First-principles data

Calculations on Ba3Au2As4 (C2/m) with r2SCAN+rVV10 yield a bulk resistivity times mean free path along the axis where the product is largest of 948 ×10⁻¹⁶ Ω m².

Calculations on LaCu2Al5 (Immm) with r2SCAN yield a bulk resistivity times mean free path along the axis where the product is largest of 22.3 ×10⁻¹⁶ Ω m².

Calculations on LaRhPtGa2 (P4/nmm) with r2SCAN yield a bulk resistivity times mean free path along the axis where the product is largest of 34.2 ×10⁻¹⁶ Ω m².

Calculations on BaNiPtIn2 (P4/nmm) with r2SCAN yield a bulk resistivity times mean free path along the axis where the product is largest of 34.3 ×10⁻¹⁶ Ω m².

With r2SCAN, we obtain for Sc2Mg3AgAu2 (P-4m2) a bulk resistivity times mean free path along the axis where the product is largest of 16.6 ×10⁻¹⁶ Ω m².

With r2SCAN+rVV10, we obtain for LaC (C2/m) a bulk resistivity times mean free path along the axis where the product is largest of 32.3 ×10⁻¹⁶ Ω m².

With r2SCAN, we obtain for TiRhPt3 (C2/m) a bulk resistivity times mean free path along the axis where the product is largest of 17.9 ×10⁻¹⁶ Ω m².

With r2SCAN, we obtain for Sr4InSi (C2/c) a bulk resistivity times mean free path along the axis where the product is largest of 159 ×10⁻¹⁶ Ω m² and a spin polarization P of the electric current of -10 %.